* MoWO5 (I4mm): DFT-PBEsol unit-cell volume 246.6 Å³, number of atoms in the cell 14
* Cu2CdSnSeS3 (Cm): r2SCANh unit-cell volume 351.2 Å³, number of atoms in the cell 16
* AsPN2Cl4 (Cm): PBE+D3(BJ) unit-cell volume 381.3 Å³, number of formula units Z 2, volume per atom 23.83 Å³
* BaSn2Te3 (P-3m1): TM cell volume 209.9 Å³, number of formula units Z 1, volume per atom 34.99 Å³
* Mg3In2Cl8 (R-3m): r2SCAN+rVV10 cell volume V (hexagonal axes) 1056 Å³, number of atoms in the cell 39
* MnCoPdNi (Pmmm): MACE-MPA-0 (machine-learned potential) cell volume (4 atoms) 51.39 Å³
* Fr2CsAuF6 (Fm-3m): hybrid DFT (HSE06) unit cell volume 950.0 Å³, number of atoms in the cell 40, volume per atom 23.75 Å³
* MgCdS2 (Pna2_1): DFT-PBEsol volume of the conventional unit cell 376.6 Å³, number of atoms in the cell 16
* Tl5AuBi6 (I4/mmm): DFT-PBEsol conventional cell volume 684.0 Å³, number of atoms in the cell 24
* Tl2AgCuS2 (P2_1/m): DFT (r2SCAN) unit cell volume 284.8 Å³, number of formula units Z 2
* B2 TiPt (Pm-3m): DFT-PBEsol unit cell volume (2 atoms) 31.01 Å³
* SnSe7 (P-1): r2SCAN+rVV10 unit cell volume 435.0 Å³, number of atoms in the cell 16